First-principles data

| Compound | Space group | Method | Unit cell volume [Å³] | Number of atoms in the cell |
|---|---|---|---|---|
| F7PPb | P-1 | r²SCAN+rVV10 | 217.4 | 18 |